When trigonal OsLaSrO6 (P-31c, #163) is calculated with r²SCAN, the site moments (Os) is 0.44 μB and the site moments (O) is 0.03 μB.